Computed values

crystal  space group  functional  result
Ga2GeSe  I-42d  r²SCAN  germanium 4p band centre (filled states only, valence band top at zero) -2.42 eV; number of electrons in occupied 4p states per Se atom 4.4; selenium 4p band centre (filled states only, valence band top at zero) -3.66 eV
InAgTlCl6  C2  r2SCAN+rVV10  indium 5s band centre (filled states only, valence band top at zero) -6.83 eV; number of electrons in occupied 5p states per In atom 1.4; number of electrons in occupied 3p states per Cl atom 5.4; chlorine 3p band centre (filled states only, valence band top at zero) -2.29 eV
PuMnNaCl6  P-31c  r2SCAN+U  chlorine 3p band centre (filled states only, valence band top at zero) -2.81 eV
BaLaAgTeS2  Cmcm  r2SCAN+rVV10  sulfur 3p band centre (filled states only, valence band top at zero) -2.26 eV
Sn7TeBr12  R-3  r2SCAN+rVV10  tellurium 5p band centre (filled states only, valence band top at zero) -2.30 eV; number of electrons in occupied 4p states per Br atom 5.3; bromine 4p band centre (filled states only, valence band top at zero) -2.76 eV
SnCeCs2Se4  P2/m  r2SCAN+rVV10  tin 5s band centre (filled states only, valence band top at zero) -5.31 eV; number of electrons in occupied 5p states per Sn atom 1.7; number of electrons in occupied 4p states per Se atom 4.7; selenium 4p band centre (filled states only, valence band top at zero) -2.15 eV
GaBiCs2Br6  I4/m  r2SCAN+rVV10  gallium 4s band centre (filled states only, valence band top at zero) -4.26 eV; number of electrons in occupied 4p states per Ga atom 1.1; number of electrons in occupied 4p states per Br atom 5.5; bromine 4p band centre (filled states only, valence band top at zero) -3.50 eV
In2Te3 (indium(III) telluride)  Cm  r2SCAN+rVV10  tellurium 5p band centre (filled states only, valence band top at zero) -2.24 eV